{"formula": "lanthanum cobalt chromium oxide (LaCo3Cr4O12)", "sg": "Im-3, no. 204", "xc": "r2SCAN+U", "max. NQR freq. (O) [MHz]": 1.13}